rock-salt scandium(III) nitride [Fm-3m]; DFT (PBEsol); unit cell volume (Z = 4): 89.47 Å³; volume per atom: 11.18 Å³
Be3Al2Si6O18 [P6/mcc]; r2SCAN0; unit cell volume (Z = 2): 666.4 Å³
VTa2NbS8 [Pmmm]; PET-OMat-S (machine-learned potential); unit cell volume: 240.7 Å³; number of formula units Z: 1
BaAgZn6 intermetallic [P4/mmm]; DFT (PBEsol); unit cell volume (8 atoms): 159.0 Å³; volume per atom: 19.88 Å³
spinel AlV2O4 [Fd-3m]; r2SCAN meta-GGA; unit cell volume: 570.1 Å³; number of atoms in the cell: 56; volume per atom: 10.18 Å³
NaLiZnTe2 (sodium lithium zinc telluride) [P3m1]; PBE0; unit cell volume: 132.0 Å³; number of formula units Z: 1
Sc2SiTe [R-3m]; HSE03+SOC; unit cell volume (hexagonal axes, 12 atoms): 276.1 Å³
Ti4Pt3RuSi8 (titanium platinum ruthenium silicide) [Pm]; DFT (PBE); unit cell volume: 250.7 Å³; number of atoms in the cell: 16
LaY2Zn4Si4 (lanthanum yttrium zinc silicide) [Immm]; r2SCAN meta-GGA; unit cell volume: 420.4 Å³; number of atoms in the cell: 22
LaPbO (lanthanum lead oxide) [P4/nmm]; SevenNet-0 (machine-learned potential); unit cell volume (Z = 2): 151.7 Å³
MgFe2 intermetallic [P63/mmc]; EAM (force field); unit cell volume: 183.0 Å³; number of atoms in the cell: 12
AlLuTa2O8 (aluminum lutetium tantalum oxide) [P2]; DFT (PBE); unit cell volume: 138.3 Å³; number of atoms in the cell: 12